DFT results

| compound | symmetry | case | method | result | experiment |
|---|---|---|---|---|---|
| stishovite (SiO2) | P42/mnm | at 8 GPa | DFT-PBEsol | lowest zone-center optical phonon frequency (negative if imaginary) 206.7 cm-1; average linear CTE at 300 K 3.382 ppm/°C; CTE perpendicular to c at 300 K 4.073 ppm/°C; CTE ∥ c at 300 K 2.000 ppm/°C; average Grüneisen parameter at 300 K 1.119; Cp (300 K) 41.19 J/(mol K) | SiO2 (stishovite, P42/mnm) at ambient pressure: linear thermal expansion coefficient 7.8 10⁻⁶/K (along a, 300 K), linear thermal expansion coefficient 8 10⁻⁶/K (along a, 291 to 773 K), linear thermal expansion coefficient 4.1 10⁻⁶/K (along c, 298 to 673 K), Grüneisen parameter 1.2, heat capacity 42.48 J/(mol K) (300 K) |
| delafossite CuAlO2 | R-3m | - | DFT-PBEsol | lowest zone-center optical phonon frequency (negative if imaginary) 154.8 cm-1; average linear CTE at 300 K 6.582 ppm/°C; CTE perpendicular to c at 300 K 9.093 ppm/°C; CTE ∥ c at 300 K 1.562 ppm/°C; average Grüneisen parameter at 300 K 1.157; Cp (300 K) 71.36 J/(mol K) | linear thermal expansion coefficient 4.1 10⁻⁶/K (delafossite, along c), linear thermal expansion coefficient 4.1 10⁻⁶/K (delafossite, along c, 298 to 1273 K) |
| Na2O | Fm-3m | at 7.5 GPa | DFT-PBE | lowest zone-center optical phonon frequency (negative if imaginary) 270.5 cm-1; average linear CTE at 300 K 15.54 ppm/°C; average Grüneisen parameter at 300 K 1.293; Cp (300 K) 65.67 J/(mol K); S at 298.15 K 66.12 J/(mol K) | Na2O (Fm-3m) at ambient pressure: heat capacity 69.12 J/(mol K) (298 K), standard entropy 75.1 J/(mol K) (298 K) |
| B3AlP4 | P3m1 | - | PET-OMAD-S (machine-learned potential) | lowest zone-center optical phonon frequency (negative if imaginary) 97.88 cm-1; average linear CTE at 300 K 0.626 ppm/°C; average Grüneisen parameter at 300 K 0.112; Cp (300 K) 135.60 J/(mol K); S at 298.15 K 120.56 J/(mol K) | - |
| orthorhombic Al1 B1 V1 | Cmcm | - | PET-OMAD-S (machine-learned potential) | lowest zone-center optical phonon frequency (negative if imaginary) 246.8 cm-1; average linear CTE at 300 K 6.770 ppm/°C; average Grüneisen parameter at 300 K 1.318; Cp (300 K) 54.36 J/(mol K); S at 298.15 K 42.24 J/(mol K) | - |
| rhombohedral Bi1 Li1 Se2 | R-3m | - | DFT-PBEsol | lowest zone-center optical phonon frequency (negative if imaginary) 70.52 cm-1; average linear CTE at 300 K 23.96 ppm/°C; CTE perpendicular to c at 300 K 22.13 ppm/°C; CTE ∥ c at 300 K 27.62 ppm/°C; average Grüneisen parameter at 300 K 1.741; Cp (300 K) 99.92 J/(mol K) | - |
| CuAu-ordered InGaP2 | - | - | DFT-PBEsol | lowest zone-center optical phonon frequency (negative if imaginary) 78.23 cm-1; average linear CTE at 300 K 4.742 ppm/°C; average Grüneisen parameter at 300 K 0.648; Cp (300 K) 89.36 J/(mol K); S at 298.15 K 118.04 J/(mol K) | - |
| BaAuSb | P63/mmc | - | DFT-PBEsol | lowest zone-center optical phonon frequency (negative if imaginary) 46.36 cm-1; average linear CTE at 300 K 14.49 ppm/°C; CTE perpendicular to c at 300 K 11.87 ppm/°C; CTE ∥ c at 300 K 19.74 ppm/°C; average Grüneisen parameter at 300 K 1.526; Cp (300 K) 75.03 J/(mol K) | - |
| rhombohedral In1 Na1 Se2 | R-3m | - | DFT-PBEsol | lowest zone-center optical phonon frequency (negative if imaginary) 93.52 cm-1; average linear CTE at 300 K 20.08 ppm/°C; CTE perpendicular to c at 300 K 16.39 ppm/°C; CTE ∥ c at 300 K 27.48 ppm/°C; average Grüneisen parameter at 300 K 1.468; Cp (300 K) 99.16 J/(mol K) | - |
| CuAu-ordered GaInSb2 | - | - | PET-OMAD-S (machine-learned potential) | lowest zone-center optical phonon frequency (negative if imaginary) 44.15 cm-1; average linear CTE at 300 K 2.023 ppm/°C; average Grüneisen parameter at 300 K 0.206; Cp (300 K) 96.20 J/(mol K); S at 298.15 K 168.36 J/(mol K) | - |
| L21 HfAu2In | - | - | DFT-PBEsol | lowest zone-center optical phonon frequency (negative if imaginary) 86.09 cm-1; average linear CTE at 300 K 12.58 ppm/°C; average Grüneisen parameter at 300 K 2.556; Cp (300 K) 101.68 J/(mol K); S at 298.15 K 196.32 J/(mol K) | - |
| antifluorite K2Se | - | - | PET-OMAD-S (machine-learned potential) | lowest zone-center optical phonon frequency (negative if imaginary) 115.8 cm-1; average linear CTE at 300 K 30.40 ppm/°C; average Grüneisen parameter at 300 K 1.396; Cp (300 K) 76.14 J/(mol K); S at 298.15 K 135.90 J/(mol K) | - |